First-principles data

SOGGA predicts that the ruthenium germanide Ru5Ge (space group P2/m, monoclinic) has a unit cell volume of 80.81 Å³ and a number of formula units Z of 1. MACE-MPA-0+D3(BJ) (machine-learned potential) predicts that LaLuY2O6 (space group Cm) has a unit cell volume (Z = 2) of 279.4 Å³. MACE-MPA-0 (machine-learned potential) gives perovskite NaOsO3 a unit cell volume (Z = 4) of 222.1 Å³ and a volume per atom of 11.11 Å³. r2SCAN+rVV10 predicts that the cerium protactinium sulfide Ce6PaS12 (space group R-3, rhombohedral) has a unit cell volume (hexagonal axes) of 1503 Å³ and a number of formula units Z of 3.